Simulation summary

Within r²SCAN+rVV10 shifted to the HSE06 gap, C<sub>4</sub>H<sub>9</sub>N<sub>9</sub>O<sub>5</sub> in P-1, no. 2 is found to have a real part of the refractive index at 589 nm with the electric field 18° off the a axis of 1.56, an index of refraction at 589 nm for light polarized 36° from the c-axis of 2.00 and a real part of the refractive index at 589 nm with the electric field 31° off the b axis of 2.11.
Within r²SCAN+rVV10 shifted to the HSE06 gap, Ca<sub>2</sub>ZnSbP in P2<sub>1</sub>/m, no. 11 is found to have an index of refraction at 589 nm for light polarized 13° from the c-axis of 3.54, a real part of the refractive index at 589 nm with the electric field 29° off the a axis of 4.27 and a RI at 589 nm (along b) of 4.33.
Na<sub>3</sub>RuO<sub>4</sub> in C2/m, no. 12 was studied in r²SCAN shifted to the HSE06 gap, where its index of refraction at 589 nm for light polarized 9° from the c-axis equals 2.17, its RI at 589 nm (along b) equals 2.26 and its refractive index at 589 nm for light polarized almost perpendicular to the bc plane equals 2.29.
Cs<sub>3</sub>AgCd<sub>2</sub>Br<sub>8</sub> in P-3m1, no. 164 was studied in r²SCAN+rVV10 shifted to the HSE06 gap, where its ordinary refractive index at 589 nm equals 1.85 and its refractive index for 589 nm light polarised parallel to the c-axis equals 1.89.
Within r²SCAN+rVV10 shifted to the HSE06 gap, C<sub>5</sub>H<sub>6</sub>AgNO<sub>3</sub> in P2<sub>1</sub>/c, no. 14 is found to have a real part of the refractive index at 589 nm with the electric field 30° off the a axis of 1.68, a RI at 589 nm (along b) of 1.76 and an index of refraction at 589 nm for light polarized 52° from the c-axis of 1.82.